When Cs4KNaAt6 in #12 is calculated with PET-MAD-S 1.6 (machine-learned potential) (remark: doubtful: it relaxed to a cell whose proportions differ from the given one's by over 8%), the conventional cell volume is 1344 Å³, the number of atoms in the cell is 24 and the volume per atom is 55.98 Å³. We ran DFT (r2SCAN) on RaSrHfSnO6 in F-43m and found that its conventional cell volume is 569.6 Å³, its number of atoms in the cell is 40 and its volume per atom is 14.24 Å³. When polonium monosulfide (PoS) in #131 is calculated with r2SCAN+rVV10, the volume of the unit cell is 126.2 Å³, the number of atoms in the cell is 4 and the volume per atom is 31.54 Å³. When AgHg2GaSe4 in #121 is calculated with DFT (LDA), the unit cell volume is 418.6 Å³ and the number of formula units Z is 2. We ran r2SCAN+SOC on La2Ru2Ir2As3P in #5 and found that its volume of the unit cell (20 atoms) is 381.9 Å³ and its volume per atom is 19.09 Å³. We ran DFT (PBE) on InSn3 in #139 and found that its volume of the conventional unit cell (8 atoms) is 222.9 Å³. We ran hybrid DFT (HSE06) on Zr3Bi2Sb in Cmcm and found that its cell volume is 584.2 Å³ and its number of formula units Z is 4. We ran r2SCAN+rVV10 on ZnSb2Te in R3m and found that its unit cell volume (hexagonal axes, 12 atoms) is 373.4 Å³. We ran MACE-MPA-0 (machine-learned potential) on Al6Sn5 in #167 and found that its cell volume V (hexagonal axes) is 1704 Å³, its number of formula units Z is 6 and its volume per atom is 25.82 Å³. When RbMg4LuSb4 in #10 is calculated with SevenNet-l3i5 (machine-learned potential), the unit cell volume (Z = 1) is 300.4 Å³. We ran DFT (PBEsol) on LaMg3 in Fm-3m and found that its unit-cell volume (16 atoms) is 409.8 Å³ and its volume per atom is 25.61 Å³. When UB4 in P4/mbm is calculated with hybrid DFT (HSE06), the cell volume is 201.8 Å³ and the number of formula units Z is 4. We ran rev-vdW-DF2 on FeTaSe4 in P-6m2 and found that its unit-cell volume is 122.4 Å³, its number of formula units Z is 1 and its volume per atom is 20.40 Å³. We ran vdW-DF-cx on wurtzite-derived zinc silicon nitride and found that its conventional cell volume (16 atoms) is 166.8 Å³. We ran DFT (r2SCAN) on MgSnSb2 in #122 and found that its unit cell volume is 556.6 Å³, its number of atoms in the cell is 16 and its volume per atom is 34.79 Å³. When ordered InP0.75Sb0.25 in #38 is calculated with DFT (r2SCAN), the unit-cell volume is 447.9 Å³ and the number of atoms in the cell is 16.